Calculated properties

SevenNet-0 (machine-learned potential) run on MnPd2 (C2/m) (remark: not the ground state) finished: unit cell volume = 183.1 Å³, number of atoms in the cell = 12, volume per atom = 15.26 Å³
r2SCAN+D3(BJ) run on strontium magnesium molybdate (#87) finished: unit cell volume = 243.3 Å³, number of atoms in the cell = 20